r2SCAN meta-GGA predicts that Y3RuPt2In2Sn (Amm2) has a shear modulus of 42.7 GPa, a Young's modulus of 113 GPa, a Poisson ratio of 0.33, a density of 9.53 g/cm³, a hydrostatic bulk modulus of 109 GPa and a universal anisotropy index of 0.34. r2SCAN+rVV10 predicts that CdBeTe2 (P-4m2) has a shear modulus of 22 GPa and a Young's modulus of 59 GPa. r2SCAN+U gives NaAlW2O8 (P2/c) a shear modulus of 56 GPa and a Young's modulus of 143 GPa. r2SCAN meta-GGA gives CaAl2Si3O10 (Cc) a shear modulus of 27.2 GPa, a Young's modulus of 67.4 GPa, a Poisson ratio of 0.24, a density of 2.46 g/cm³, a hydrostatic bulk modulus of 37.9 GPa and a universal anisotropy index of 1.6. r2SCAN meta-GGA gives Ba3MoO6 (R-3) a shear modulus of 21.9 GPa, a Young's modulus of 60.5 GPa, a Poisson ratio of 0.38, a density of 5.45 g/cm³, a hydrostatic bulk modulus of 86.5 GPa and a universal anisotropy index of 0.85. r2SCAN meta-GGA predicts that ScIrGaAl4 (P4/mmm) has a shear modulus of 71.5 GPa, a Young's modulus of 177 GPa, a Poisson ratio of 0.24, a density of 5.83 g/cm³, a hydrostatic bulk modulus of 113 GPa and a universal anisotropy index of 0.34. r2SCAN meta-GGA gives spinel NiFe2S4 a shear modulus of 57.1 GPa, a Young's modulus of 146 GPa, a Poisson ratio of 0.28, a density of 4.75 g/cm³, a hydrostatic bulk modulus of 108 GPa and a universal anisotropy index of 0.02. r2SCAN meta-GGA predicts that YMg2Au3 (P-3m1) has a shear modulus of 29 GPa and a Young's modulus of 77 GPa. r2SCAN meta-GGA predicts that LaPt2Al5 (Immm) has a shear modulus of 60.2 GPa, a Young's modulus of 152 GPa, a Poisson ratio of 0.26, a density of 7.38 g/cm³, a hydrostatic bulk modulus of 108 GPa and a universal anisotropy index of 0.14. r2SCAN meta-GGA gives Bi2TeO5 (P2_1/c) a shear modulus of 21.9 GPa, a Young's modulus of 55.1 GPa, a Poisson ratio of 0.26, a density of 7.74 g/cm³, a hydrostatic bulk modulus of 30.0 GPa and a universal anisotropy index of 1.7. Experiment gives Bi2TeO5 (smirnite, Aem2) a density of 7.78 g/cm³ (specific gravity). r2SCAN meta-GGA gives YC2 (C2/m) a shear modulus of 57.9 GPa, a Young's modulus of 150 GPa, a Poisson ratio of 0.29, a density of 4.73 g/cm³, a hydrostatic bulk modulus of 120 GPa and a universal anisotropy index of 5.3. Experiment gives YC2 (CaC2 type, I4/mmm) a density of 4.528 g/cm³. r2SCAN meta-GGA gives Zr3NiAu2Al3 (P-62m) a shear modulus of 70.3 GPa, a Young's modulus of 182 GPa, a Poisson ratio of 0.29, a density of 8.44 g/cm³, a hydrostatic bulk modulus of 146 GPa and a universal anisotropy index of 0.70. r2SCAN+rVV10 gives Bi2In2Se5 (P-3m1) a shear modulus of 19 GPa and a Young's modulus of 50 GPa. r2SCAN meta-GGA predicts that TiRhIr6 (Fm-3m) has a shear modulus of 213 GPa, a Young's modulus of 528 GPa, a Poisson ratio of 0.24, a density of 19.1 g/cm³, a hydrostatic bulk modulus of 336 GPa and a universal anisotropy index of 0.30. r2SCAN+rVV10 predicts that BiPoBr (P3m1) has a shear modulus of 13.5 GPa, a Young's modulus of 34.4 GPa, a Poisson ratio of 0.27, a density of 7.72 g/cm³, a hydrostatic bulk modulus of 24.3 GPa and a universal anisotropy index of 1.4. r2SCAN meta-GGA predicts that LaAsTe (Pnma) has a shear modulus of 37 GPa and a Young's modulus of 92 GPa.